DFT results

Formula & Symmetry & Functional & Remark & Net moment per formula unit [μB] \\
\hline
monoclinic NiCdPd₁₀ & C2/m, #12 & DFT-PBEsol & another spin order may be lower & 3.04 \\
monoclinic Ni₂CoGe₂ & C2/m, #12 & DFT-r2SCAN & the magnetic order is undecided & 1.83 \\
rhombohedral MoInS₂ & R-3m, #166 & r²SCAN+rVV10 & - & 0.00 \\
wurtzite MnTe & - & DFT-r2SCAN & not the ground state & 5.0 \\
tetragonal Ga₂SrBr₆ & P4₂/m, #84 & DFT-r2SCAN & - & 0.00 \\
Tl2Cu3RuF12 & C2/m & DFT-r2SCAN & - & 3.00 \\
orthorhombic NbHgSe₃ & Cmcm, #63 & r²SCAN+rVV10 & - & 0.00 \\
rhombohedral Pu₆PaO₁₂ & R-3, #148 & DFT-r2SCAN & - & 29.00 \\
monoclinic GaMnS₂I & P2/m, #10 & DFT-r2SCAN & - & 0.00 \\
rhombohedral NiCo₆Fe₂Sc₃ & R-3m, #166 & DFT-PBEsol & another spin order may be lower & 9.81 \\
Ag3SbS4 & Pmn21 & DFT-r2SCAN & - & 0.00 \\
monoclinic CdBiAgSe₃ & C2/m, #12 & r²SCAN+rVV10 & - & 0.00 \\
tetragonal NiCo₄Rh₂Ir & I4/mmm, #139 & DFT-PBEsol & another spin order may be lower & 7.25 \\
orthorhombic Hg₃SeS₂ & Imm2, #44 & DFT-r2SCAN & - & 0.00 \\
tetragonal Ir₂NdGe₂ & P4/nmm, #129 & LDA+U & other calculations of this phase find no net moment & 3.12 \\
monoclinic NbSeBr₃ & P2/c, #13 & DFT-r2SCAN & - & 0.00 \\
hexagonal PdCeAs & P6₃/mmc, #194 & PBEsol+SOC & - & 0.95 \\
triclinic CrCaBr₅Cl & P1, #1 & DFT-HSE06 & another spin order may be lower & 2.0 \\
tetragonal Co₄Ru₂ScZrC₂ & I4/mmm, #139 & DFT-HSE06 & another spin order may be lower & 3.10 \\
tetragonal VTiLiO₄ & P4₃22, #95 & r²SCAN+U & - & 0.00 \\
GaAl2P3 & Pmn21 & DFT-r2SCAN & - & 0.00 \\
hexagonal CrYC₂ & P6₃/mmc, #194 & DFT-r2SCAN & - & 0.00 \\
orthorhombic SrCsI₃ & Pnma, #62 & DFT-r2SCAN & - & 0.00 \\
tetragonal YPO₄ & - & DFT-r2SCAN & - & 0.00 \\